First-principles data

orthorhombic CsCuO(100)/rhombohedral InGaZnO₄(112̄0) stack by r²SCAN+rVV10 → ideal work of separation (W_sep) 0.991 J/m2, shortest nearest-neighbour distance across the interface 1.89 Å, interface dipole (ID) -1.88 eV
Ac2SiI2 (R-3m), at 600 K by r²SCAN+rVV10 → intragrain lattice thermal conductivity along a for a grain size of 100 nm 1.4 W m-1 K-1, phonon thermal conductivity in the b direction inside one 100 nm grain 1.4 W m-1 K-1, phonon thermal conductivity in the c direction inside one 100 nm grain 0.25 W m-1 K-1
BaDyCo₄O₇ (Cmc2₁, no. 36) by HSE06 (remark: 4f levels left out) → calculated Eg^dir 2.17 eV
melt-quenched amorphous Ga–Se (30 at.% Ga and 70 at.% Se) by r²SCAN+rVV10 (remark: a learned potential made the glass; this method failed its lab check; its conductivities tend to be low) → Allen-Feldman thermal conductivity at 100 K 0.154 W m-1 K-1, Allen-Feldman thermal conductivity at 150 K 0.166 W m-1 K-1, Allen-Feldman thermal conductivity at 200 K 0.170 W m-1 K-1, Allen-Feldman thermal conductivity at 250 K 0.173 W m-1 K-1, Allen-Feldman thermal conductivity at 400 K 0.176 W m-1 K-1, Allen-Feldman thermal conductivity at 500 K 0.176 W m-1 K-1
LaInS₃ (Pnma, no. 62) by HSE06 + spin-orbit coupling → intrinsic carrier concentration ni at T = 900 K 2.9e+15 per cm³
AgMg2InS4 (I-42m), In vacancy, in the growth that favours it most by r²SCAN with HSE06 band edges (remark: further charges may be stable) → defect formation energy of the -3 charge state for EF at the valence band edge 8.98 eV
Nb₇Ge₃ (P6₃mc, no. 186) by r2SCAN → mass density 8.22 g/cc, energy relative to competing phases 133 meV atom⁻¹, cohesive energy 5.99 eV atom⁻¹, DOS at EF 0.84 per eV per atom
LaPd₄Al₃ (C2/m, no. 12) by PET-OMat-S (machine-learned potential) → wavenumber of the lowest-lying optical phonon at the Brillouin zone centre (negative if imaginary) 73.38 cm-1
NaMo₆Cl₁₃ (001) (P1̄, no. 2), Cl termination above Cl and Cl, from the bulk band edges by r²SCAN+U+rVV10 → surface electron affinity (EA) 3.43 eV
Sr₂NiIrO₆ (P1, no. 1) by r²SCAN+U and PBEsol+U → high-frequency dielectric constant 8.68, lattice contribution to the permittivity ε_latt 12.3, RI 2.95, n_max − n_min 0.361, sub-bandgap reflectance 0.243, αe 20.9 Å³ per formula unit
CoMn₃N₄ (I4̄2m, no. 121) by r2SCAN → unscreened free-carrier plasma energy ħω_p 2.55 eV, minimum unscreened plasma energy over polarizations 2.44 eV, lowest plasmon energy 9.82 eV, total solar absorptance of an opaque surface 47 %, luminous transmittance of a 10 nm thick film 29 %, energy width ΔE of the hyperbolic window 0.00 eV
Ba₂PuS₆ (P4₂/nmc, no. 137) by r²SCAN+rVV10 → band center ε_3p − E_VBM of occupied S states -2.44 eV